Computed values

- Pd₆InBi (space group P4/mmm): r2SCAN L* value 85, a* value 0.00, b* value 2, chroma (C*ab) 2
- YZrFe₄ (space group F-43m): r2SCAN L* value 80, a* value 3, b* value 4, chroma (C*ab) 6
- PtCuAu₆ (space group P4/mmm): r2SCAN L* value 81, a* value 2, b* value 7, chroma (C*ab) 7
- ZrTi₂C₃ (space group P-3m1): r2SCAN L* value 73, a* value 0.00, b* value 2, chroma (C*ab) 2